DFT results

## Pt–InAlAs2(110) interface
r²SCAN with HSE06 band edges results
remark: this method failed a lab check: a barrier's change between two contacts on one III–V crystal; this method failed a lab check: a barrier's change between two nitrides or other such compounds on Si or Ge
p-SBH: 0.76 eV

## MoS2 in P63/mmc, S vacancy
HSE06 results
remark: The perfect crystal gains by a distortion that a defect or a carrier set off in another calculation, so it is probably unstable at 0 K, and these numbers are for the undistorted form
(0/−1) CTL above the VBM: 1.33 eV
(0/−1) CTL below the CBM: 0.41 eV

## europium rhodium fluoride EuRhF6 in Fm-3m, cubic
r²SCAN results
effective DOS Nv (T = 300 K): 2.9e+21 cm⁻³
energy separation to the next valence band of the same spin: 0.00 eV
depth of the opposite-spin valence-band top below the VBM: 0.12 eV

## barium copper gold antimonide Ba2CuAuSb2 in P-6m2, hexagonal, (11-24) face, outermost layer Ba2CuAuSb2, subsurface Ba2CuAuSb2
r²SCAN+rVV10 results
outward relaxation of surface Ba atoms relative to the slab center: -0.04 Å
outward relaxation of surface Au atoms relative to the slab center: -0.34 Å
outward relaxation of surface Cu atoms relative to the slab center: -0.59 Å

## CePdZn in Pnma
r²SCAN results
average Bader charge of Ce: 1.38 e
average Bader charge of Pd: -1.20 e
average Bader charge of Zn: -0.17 e

## cesium tantalum sulfide CsTaS3 in Pnma, orthorhombic
r²SCAN+rVV10 results
EFG Vzz (Cs): -2.00 ×10²¹ V/m²
cesium electric field gradient (EFG) asymmetry parameter: 0.80
abs(CQ) for Cs: 0.166 MHz
maximum cesium nuclear quadrupole resonance (NQR) frequency: 0.033 MHz
EFG Vzz (Ta): 19.2 ×10²¹ V/m²
tantalum electric field gradient (EFG) asymmetry parameter: 0.07

## lutetium platinum boride LuPt2B in P6_222, hexagonal
r²SCAN results
EFG Vzz (Lu): -13.0 ×10²¹ V/m²
lutetium electric field gradient (EFG) asymmetry parameter: 0.46
abs(CQ) for Lu: 1097 MHz
maximum lutetium nuclear quadrupole resonance (NQR) frequency: 230 MHz
EFG Vzz (B): 1.15 ×10²¹ V/m²

## titanium niobium aluminum carbide Ti2NbAlC in P4/mmm, tetragonal
r²SCAN results
L* value: 75
CIELAB a* (+ red, − green): -2
yellowness (b*): -5
C*ab: 6

## hafnium titanium selenide Hf3Ti2Se10 in C2/m, monoclinic, freestanding sheet, 1 layer
HSE06+D3 results
energy of cleavage: 0.26 J m-2

## Ti(0001) (P6_3/mmc) on InSe(0001) (R3m)
r²SCAN+rVV10 results
shortest nearest-neighbour distance across the interface: 2.45 Å
dipole potential step across the interface: -0.72 eV

## cesium manganese arsenide CsMnAs in P4/nmm, tetragonal
rVV10 results
remark: not the ground state
magnetic moment: 0.68 μ_B/atom

## C18H16N2S4 in P21/c
r²SCAN+rVV10 results
E_form: 0.00 eV per atom

## Na3PdH4 in Pmn21
r²SCAN results
interband imaginary permittivity ε″ at 0.5 eV: 0.58
interband imaginary permittivity ε″ at 0.75 eV: 0.37
interband imaginary permittivity ε″ at 1 eV: 0.72
interband imaginary permittivity ε″ at 1.25 eV: 3.1
interband imaginary permittivity ε″ at 1.5 eV: 6.6
interband imaginary permittivity ε″ at 2 eV: 3.9

## C24H26Cl2N4O12 in P2/c, monoclinic
r²SCAN+rVV10 results
energy above hull (E_hull): 183 meV per atom
cohesive energy Ec: 4.91 eV per atom
density: 1.64 g/cm^3

## amorphous Sb55Te35Se10
r²SCAN+rVV10 results
remark: a learned potential made the glass
harmonic phonon specific heat at 500 K: 0.207 kJ/(kg K)
harmonic phonon specific heat at 600 K: 0.207 kJ/(kg K)

## Sr2YAgCu2O7 in Ima2
r²SCAN+U results
magnetic moment: 0.00 μ_B/atom